Simulation summary

TaAu3 (Fm-3m) by PBEsol -> unit-cell volume (16 atoms) 274.1 Å³
IrMo3 (Pm-3n) by r2SCAN-L -> unit-cell volume 124.3 Å³, number of formula units Z 2
In2O3 (Pbcn) by LDA -> unit cell volume (Z = 4) 243.5 Å³
hcp hafnium by LDA -> unit cell volume (2 atoms) 41.82 Å³
Ga3AuSc2 (P3m1) by MACE-MPA-0 (machine-learned potential) -> unit cell volume (6 atoms) 111.1 Å³
MoWN2 (P63/mmc) by LDA -> cell volume V 78.49 Å³, number of formula units Z 2
InCaSr2O (P4/mmm) by MS-PBEl -> cell volume V 137.5 Å³, number of atoms in the cell 5, volume per atom 27.50 Å³
potassium tetrabromopalladate(II) (K2PdBr4) (P4/mmm) by r2SCAN+rVV10 -> unit cell volume 227.8 Å³, number of atoms in the cell 7
Nb3W6TaMo2 (Immm) by HISS -> unit-cell volume 389.3 Å³, number of formula units Z 2, volume per atom 16.22 Å³
MgGe3S2Se2 (R-3m) by r2SCAN -> volume of the unit cell (hexagonal axes, 24 atoms) 495.3 Å³, volume per atom 20.64 Å³
InSnTe (R-3m) by SevenNet-l3i5+D3(BJ) (machine-learned potential) -> conventional cell volume (hexagonal axes, 18 atoms) 633.9 Å³, volume per atom 35.22 Å³
Cd2Ag2K2SeS3 (P1) by r2SCAN -> unit cell volume 271.5 Å³, number of formula units Z 1, volume per atom 27.15 Å³
rock-salt gallium arsenide (Fm-3m) by SCAN -> unit cell volume (8 atoms) 150.7 Å³
PbTiBa2O6 (Amm2) by PBE -> cell volume V 302.6 Å³, number of formula units Z 2, volume per atom 15.13 Å³
NiCuC (P-3m1) by r2SCAN -> unit cell volume (6 atoms) 57.36 Å³
CaRh2O4 (Pnma) by r2SCAN -> unit cell volume 305.5 Å³, number of atoms in the cell 28, volume per atom 10.91 Å³
MgLi6O (R-3m) by r2SCAN+rVV10 -> cell volume (hexagonal axes, Z = 6) 775.7 Å³, volume per atom 16.16 Å³
NaGaH2 (P3121) by r2SCAN -> volume of the unit cell 168.5 Å³, number of atoms in the cell 12
AlTlSe2 (I4/mcm) by rev-vdW-DF2 -> volume of the conventional unit cell 426.3 Å³, number of atoms in the cell 16
GaLuSc6O (F-43m) by SevenNet-0 (machine-learned potential) -> unit cell volume 709.9 Å³, number of atoms in the cell 36
Ga5N4Sb (I-4m2) by GFN1-xTB (tight binding) -> cell volume V (20 atoms) 307.5 Å³
HfTiZr2O2 (Pm) by HSE06 -> cell volume V 88.70 Å³, number of formula units Z 1
WScMg2O6 (R3) by PBEsol -> cell volume (hexagonal axes) 325.3 Å³, number of formula units Z 3
Ga4Te2SeS (P3m1) by PBEsol+D3(BJ) -> unit cell volume 199.7 Å³, number of atoms in the cell 8